Calculated properties

VZr2 (space group P6/mmm) by GGA-PBEsol => single-crystal elastic constant C12 91.52 GPa, single-crystal elastic constant C13 46.73 GPa, single-crystal elastic constant C33 237.8 GPa, single-crystal elastic constant C44 21.36 GPa, maximum local spin moment 1.371 μB, polycrystalline Poisson's ratio ν (Hill average) 0.334